Calculated properties

r2SCAN meta-GGA run on Sr2Pt3AuSb4 (space group P-4m2, tetragonal) finished: Fermi-level DOS including spin-orbit effects = 0.35 per eV per atom
r2SCAN meta-GGA run on Sc3Sn (space group I4/mmm, tetragonal) finished: shortest Sc–Sc distance = 3.06 Å, Sc–Sn nearest-neighbor distance = 3.06 Å
r²SCAN with HSE06 band edges run on stannite copper cadmium tin selenide (space group I-42m, tetragonal), Cd-on-Cu antisite defect, growth conditions most conducive to defect formation (remark: further charges may be stable) finished: E_form (E_F at midgap) = 0.12 eV
r2SCAN meta-GGA run on Ti2RhIr (space group P4/mmm, tetragonal) finished: enthalpy of formation = -0.87 eV/atom
r2SCAN meta-GGA run on PtAuF6 (space group C2/c) finished: magnetisation μ_0M = 0.097 T
DD-r²SCANH with spin-orbit coupling run on BiVO4 (bismuth vanadate) (space group Pbcn, orthorhombic) finished: calculated band gap = 3.92 eV
r2SCAN meta-GGA run on HfCu4Al8 (space group I4/mmm, tetragonal) finished: Im ε_inter at ħω = 0.5 eV = 105, Im ε_inter at ħω = 0.75 eV = 82, Im ε_inter at ħω = 1 eV = 59, Im ε_inter at ħω = 1.25 eV = 50, Im ε_inter at ħω = 1.5 eV = 39, Im ε_inter at ħω = 2 eV = 29
r2SCAN meta-GGA run on Sc4SiS2 (space group Pnma), no spin finished: ρ_calc = 3.33 g/cc, cohesive energy (E_coh) = 5.30 eV/atom, Fermi-level density of states = 0.646 per eV per atom
r2SCAN meta-GGA run on YMg11 (space group I41/amd, tetragonal) finished: 4d orbital population per Y atom (occupied states) = 2.6, normalized first moment of the occupied Y 4d projected density of states about E_F = -1.17 eV
DFT (PBEsol) run on ordered Ga0.5Al0.5Sb (space group I-42d, tetragonal) finished: bulk modulus B = 53 GPa
HSE06 hybrid DFT run on LiNbSe3 (space group R3c, rhombohedral) finished: ρ_calc = 5.030 g/cc, avg. NN distance r_NN = 2.455 Å, a-axis lattice constant = 6.594 Å, unit cell dimension c = 17.71 Å, mean nearest-neighbour (NN) distance of niobium for a coordination number of 6 = 2.594 Å
r2SCAN meta-GGA run on gamma-barium pentafluoroaluminate (space group P21, monoclinic) (remark: signs depend on the cell's orientation) finished: piezoelectric tensor component e34 = -0.11 C/m², piezoelectric tensor component e36 = 0.22 C/m²
r2SCAN meta-GGA run on Nb2Cr4Si5 (space group Ibam, orthorhombic) finished: enthalpy of formation = -0.41 eV/atom
SCAN run on ordered WSe1.25S0.25Te0.5 (space group Cm, monoclinic) (remark: doubtful: it includes the strain energy of another functional's geometry) finished: enthalpy of formation = -0.41 eV/atom
HSE06 with spin-orbit coupling run on CaPbSe2 (space group P4/mmm) finished: E_g,dir − E_g (HSE06+SOC) = 0.00 eV, SOC-induced band gap narrowing (HSE06) = 0.79 eV
r²SCAN+SOC run on Ti2MoSn (space group Cmcm, orthorhombic) finished: enthalpy of formation = -0.38 eV/atom
r²SCAN+rVV10 run on AlCrSe3 (space group Cmc21, orthorhombic) finished: electron effective mass along c = 0.62 m_0, m_e* along b = 1.1 m_0, effective mass of electrons along the crystallographic a axis = 1.3 m_0
r2SCAN meta-GGA run on V2Ni8Ge (space group C2/m, monoclinic) finished: R(450 nm) = 65 %, R(550 nm) = 63 %, R(633 nm) = 63 %, R(650 nm) = 63 %
r²SCAN+rVV10 run on L12 VPd3, biaxial ε_∥ = +2.4%, (111) plane (remark: not the ground state) finished: N(E) within ~0.2 eV of E_F = 1.245 states/eV per atom, average Fermi velocity = 2.359 10⁵ m/s, spin polarization around the Fermi energy = 76.69 %, maximum atom-resolved spin moment = 1.725 μB
r2SCAN meta-GGA run on YIn2Ga (space group P4/mmm, tetragonal) finished: cell volume per atom = 22.8 Å³/atom
r2SCAN meta-GGA run on V4Cr3Ir (space group P4/mmm) finished: 3d orbital population per V atom (occupied states) = 3.9, normalized first moment of the occupied V 3d projected density of states about E_F = -1.97 eV, 3d orbital population per Cr atom (occupied states) = 5.2, normalized first moment of the occupied Cr 3d projected density of states about E_F = -1.84 eV, 5d orbital population per Ir atom (occupied states) = 7.8, normalized first moment of the occupied Ir 5d projected density of states about E_F = -4.23 eV
r²SCAN+rVV10 shifted to the HSE06 gap run on Cs2MgTiS4 (space group Fddd) finished: refractive index along the a axis at 589 nm = 2.16, refractive index n_b at 589 nm = 2.06, refractive index n_c at 589 nm = 2.03
r2SCAN meta-GGA run on BaNi3 (space group P63/mmc) finished: total magnetic moment per atom = 0.00 μB per atom
r2SCAN meta-GGA run on EuClF (space group P4/nmm) finished: total magnetic moment per atom = 2.33 μB per atom